Task: estimate the DFT (PBEsol) result for tetragonal calcium selenate (I41/a, #88).
Answer: cell volume (24 atoms) 296.0 Å³

Q: What does r2SCAN meta-GGA give for tetragonal CCOC (I4/mmm, #139)?
A: The unit cell volume (14 atoms) is 225.7 Å³.

Task: estimate the rigid-ion Morse (force field) result for beta-Li2TiO3 (C2/c).
Answer: unit cell volume 437.4 Å³, number of atoms in the cell 48 and volume per atom 9.113 Å³

Q: What does EAM (force field) give for rhombohedral cobalt monoaluminide (R-3m, #166) (remark: doubtful: it relaxed to a cell whose proportions differ from the given one's by over 8%)?
A: The cell volume (hexagonal axes, 12 atoms) is 163.7 Å³.

Q: What does DFT-LDA give for orthorhombic AsB3N2 (Imm2, #44)?
A: The cell volume is 95.24 Å³ and the number of formula units Z is 2.

Q: What does r2SCAN meta-GGA give for orthorhombic LaLuO6Sc2 (Pmc21, #26)?
A: The conventional cell volume is 252.2 Å³, the number of formula units Z is 2 and the volume per atom is 12.61 Å³.

Q: What does PET-OMat-S (machine-learned potential) give for Mn3ZnN (Pm-3m)?
A: The unit cell volume (5 atoms) is 54.81 Å³ and the volume per atom is 10.96 Å³.

Task: estimate the HSE06 hybrid DFT result for X2-scandium monosilicate.
Answer: cell volume V (64 atoms) 752.0 Å³ and volume per atom 11.75 Å³